Formula & Symmetry & Theory & Phonon energy at 50% accumulation of the 77 K electrical resistivity [meV] \\
\hline
Ta-W compound TaW & Cm, No. 8 & r2SCAN meta-GGA & 17 \\